Computed values

Crystal; Space group; Theory; Result
Y4ScRh5; P4/mmm; DFT-r2SCAN; "⟨V_Bader⟩(Y) 14.4 Å³; ⟨V_Bader⟩(Sc) 10.6 Å³; ⟨V_Bader⟩(Rh) 24.9 Å³"
RuZnSn intermetallic; I4/mmm; DFT-r2SCAN; "⟨V_Bader⟩(Ru) 18.4 Å³; ⟨V_Bader⟩(Zn) 12.8 Å³; ⟨V_Bader⟩(Sn) 18.8 Å³"
Ag3RhF8 (silver rhodium fluoride); C222; DFT-r2SCAN; "⟨V_Bader⟩(Ag) 18.8 Å³; ⟨V_Bader⟩(Rh) 11.2 Å³; ⟨V_Bader⟩(F) 14.8 Å³"
Sr5Ca3Co6Fe2O24; P1; r2SCAN+U; "⟨V_Bader⟩(Sr) 14.9 Å³; ⟨V_Bader⟩(Ca) 11.6 Å³; ⟨V_Bader⟩(Co) 6.9 Å³; ⟨V_Bader⟩(Fe) 6.6 Å³; ⟨V_Bader⟩(O) 11.8 Å³"
C10H8Br2CdCl2N2; P21/c; r2SCAN+rVV10; "⟨V_Bader⟩(N) 13.8 Å³; ⟨V_Bader⟩(H) 6.1 Å³; ⟨V_Bader⟩(Cd) 16.2 Å³; ⟨V_Bader⟩(C) 10.4 Å³; ⟨V_Bader⟩(Br) 35.5 Å³; ⟨V_Bader⟩(Cl) 31.6 Å³"
Zr3TiCo3; C2/m; DFT-r2SCAN; "⟨V_Bader⟩(Zr) 15.3 Å³; ⟨V_Bader⟩(Ti) 11.2 Å³; ⟨V_Bader⟩(Co) 19.3 Å³"
Zn3Ni2Mn4O12 (zinc nickel manganese oxide); C2/c; r2SCAN+U; "⟨V_Bader⟩(Zn) 10.7 Å³; ⟨V_Bader⟩(Ni) 8.6 Å³; ⟨V_Bader⟩(Mn) 7.2 Å³; ⟨V_Bader⟩(O) 11.6 Å³"
C15 ThMg2; -; DFT-r2SCAN; "⟨V_Bader⟩(Th) 41.4 Å³; ⟨V_Bader⟩(Mg) 15.1 Å³"
KCeCoF6; P-31c; r2SCAN+U; "⟨V_Bader⟩(K) 20.4 Å³; ⟨V_Bader⟩(Ce) 19.3 Å³; ⟨V_Bader⟩(Co) 9.3 Å³; ⟨V_Bader⟩(F) 17.8 Å³"
Mn2Al3Si2 (manganese aluminum silicide); Cm; DFT-r2SCAN; "⟨V_Bader⟩(Mn) 15.5 Å³; ⟨V_Bader⟩(Al) 11.2 Å³; ⟨V_Bader⟩(Si) 13.8 Å³"
CuAuGe (copper gold germanide); P4/nmm; DFT-r2SCAN; "⟨V_Bader⟩(Cu) 11.3 Å³; ⟨V_Bader⟩(Au) 20.8 Å³; ⟨V_Bader⟩(Ge) 15.7 Å³"
CeCo2Si2 (cerium cobalt silicide); I4/mmm; DFT-r2SCAN; "⟨V_Bader⟩(Ce) 18.6 Å³; ⟨V_Bader⟩(Co) 13.7 Å³; ⟨V_Bader⟩(Si) 15.2 Å³"
V3Mo2B6 (vanadium molybdenum boride); Cmmm; DFT-r2SCAN; "⟨V_Bader⟩(V) 8.5 Å³; ⟨V_Bader⟩(Mo) 12.9 Å³; ⟨V_Bader⟩(B) 8.2 Å³"
Mg14NiCoO16 (magnesium nickel cobalt oxide); Pmmm; r2SCAN+U; "⟨V_Bader⟩(Mg) 4.4 Å³; ⟨V_Bader⟩(Ni) 8.6 Å³; ⟨V_Bader⟩(Co) 8.8 Å³; ⟨V_Bader⟩(O) 13.6 Å³"
Au2InGaSe4; I-4; r2SCAN+rVV10; "⟨V_Bader⟩(Au) 26.9 Å³; ⟨V_Bader⟩(In) 21.1 Å³; ⟨V_Bader⟩(Ga) 15.0 Å³; ⟨V_Bader⟩(Se) 28.8 Å³"
C17H17NO; P21; r2SCAN+rVV10; "⟨V_Bader⟩(C) 10.6 Å³; ⟨V_Bader⟩(H) 6.4 Å³; ⟨V_Bader⟩(O) 16.5 Å³; ⟨V_Bader⟩(N) 14.2 Å³"
TlInBrCl; R3m; r2SCAN+rVV10; "⟨V_Bader⟩(Tl) 32.5 Å³; ⟨V_Bader⟩(In) 30.3 Å³; ⟨V_Bader⟩(Br) 37.4 Å³; ⟨V_Bader⟩(Cl) 32.7 Å³"
BaAg2BiS4; I-42m; r2SCAN+rVV10; "⟨V_Bader⟩(Ag) 21.9 Å³; ⟨V_Bader⟩(Ba) 25.4 Å³; ⟨V_Bader⟩(Bi) 24.2 Å³; ⟨V_Bader⟩(S) 26.3 Å³"
RbF2 (rubidium fluoride); I4/mmm; DFT-r2SCAN; "⟨V_Bader⟩(Rb) 24.6 Å³; ⟨V_Bader⟩(F) 16.6 Å³"
Y6Ge2SbSe3; C2/m; r2SCAN+rVV10; "⟨V_Bader⟩(Y) 16.2 Å³; ⟨V_Bader⟩(Ge) 34.7 Å³; ⟨V_Bader⟩(Sb) 38.8 Å³; ⟨V_Bader⟩(Se) 33.4 Å³"
Gd5Sn4; Pnma; DFT-r2SCAN; "⟨V_Bader⟩(Gd) 21.3 Å³; ⟨V_Bader⟩(Sn) 38.2 Å³"
C6H6AgLiN4; P21/c; r2SCAN+rVV10; "⟨V_Bader⟩(Li) 3.2 Å³; ⟨V_Bader⟩(Ag) 25.1 Å³; ⟨V_Bader⟩(C) 11.2 Å³; ⟨V_Bader⟩(N) 21.7 Å³; ⟨V_Bader⟩(H) 6.3 Å³"
Ca2BiSb; R3m; r2SCAN+rVV10; "⟨V_Bader⟩(Ca) 15.8 Å³; ⟨V_Bader⟩(Bi) 52.4 Å³; ⟨V_Bader⟩(Sb) 49.9 Å³"
MoS2; P63/mmc; r2SCAN+rVV10; "⟨V_Bader⟩(Mo) 12.4 Å³; ⟨V_Bader⟩(S) 23.4 Å³"
ScZrAu2 intermetallic; P4/mmm; DFT-r2SCAN; "⟨V_Bader⟩(Sc) 11.1 Å³; ⟨V_Bader⟩(Zr) 14.6 Å³; ⟨V_Bader⟩(Au) 26.6 Å³"
Y3Mg3RhZn2; P-62m; DFT-r2SCAN; "⟨V_Bader⟩(Y) 18.4 Å³; ⟨V_Bader⟩(Mg) 8.5 Å³; ⟨V_Bader⟩(Rh) 45.6 Å³; ⟨V_Bader⟩(Zn) 36.7 Å³"
MgPt7Bi2P2; I4/mmm; DFT-r2SCAN; "⟨V_Bader⟩(Mg) 5.1 Å³; ⟨V_Bader⟩(Pt) 20.6 Å³; ⟨V_Bader⟩(Bi) 23.7 Å³; ⟨V_Bader⟩(P) 14.8 Å³"
Ta2Ir2SnGe (tantalum iridium tin germanide); Pm; DFT-r2SCAN; "⟨V_Bader⟩(Ta) 14.8 Å³; ⟨V_Bader⟩(Ir) 23.6 Å³; ⟨V_Bader⟩(Sn) 19.1 Å³; ⟨V_Bader⟩(Ge) 16.9 Å³"
PbO (lead oxide); P63mc; r2SCAN+rVV10; "⟨V_Bader⟩(Pb) 27.0 Å³; ⟨V_Bader⟩(O) 14.8 Å³"
CrPSe3S; C2/m; r2SCAN+rVV10; "⟨V_Bader⟩(Cr) 10.6 Å³; ⟨V_Bader⟩(P) 13.6 Å³; ⟨V_Bader⟩(Se) 28.4 Å³; ⟨V_Bader⟩(S) 25.2 Å³"
CsRaNbS4 (cesium radium niobium sulfide); P21/m; r2SCAN+rVV10; "⟨V_Bader⟩(Cs) 39.0 Å³; ⟨V_Bader⟩(Ra) 30.9 Å³; ⟨V_Bader⟩(Nb) 14.1 Å³; ⟨V_Bader⟩(S) 35.7 Å³"
Rb2PtPo2; Immm; r2SCAN+rVV10; "⟨V_Bader⟩(Rb) 30.1 Å³; ⟨V_Bader⟩(Pt) 30.7 Å³; ⟨V_Bader⟩(Po) 46.1 Å³"